r²SCAN with HSE06 band edges run on CaGa2S4 (calcium gallium sulfide) (Fddd), nickel substitutional on gallium, Wyck. 32h, x/a = 0.12, y/b = 0.26, z/c = 0.75 finished: luminescence band width at 300 K for capture of an electron by the defect with charge 0 = 0.39 eV
r²SCAN with HSE06 band edges run on K3P6N11 (P4132), potassium vacancy, Wyck. 4a, frac. coords. 0.38 0.38 0.38 (remark: further charges may be stable) finished: luminescence band width at 300 K for capture of an electron by the defect with charge 0 = 0.71 eV